Simulation summary

| Crystal | Symmetry | Theory | Remark | Lowest plasmon energy ħω_p (highest-conductivity or averaged polarization) [eV] |
|---|---|---|---|---|
| Cr2Mn3Ga | P-3m1 | r2SCAN, for the best-conducting or the mean polarisation | above a zero of ε1 at 1.91 eV that is too damped to count | 14.96 |
| Ge2TeCl3 | P3m1, trigonal | r2SCAN+rVV10, for the best-conducting or the mean polarisation | above a zero of ε1 at 0.69 eV that is too damped to count | 8.80 |